{"compound": "cubic Be4SeS3", "space_group": "P-43m, No. 215", "method": "PET-OMat-S (machine-learned potential)", "unit cell volume [Å³]": 121.5, "number of formula units Z": 1, "volume per atom [Å³]": 15.18}